DFT results

- Ba2IrO6 in P63mc: r2SCAN total spin moment 1.00 μB per formula unit
- Gd₃SnO in Pm-3m: PBEsol (remark: other calculations of this phase find no net moment) net moment per formula unit 21.24 μB